First-principles data

Ca6SSe3Te2 (C2/m) / SG4 / unit-cell volume (Z = 2): 642.6 Å³ / volume per atom: 26.77 Å³
BaPb2PdO4 (I4/mmm) / PBEsol / unit-cell volume (Z = 2): 263.6 Å³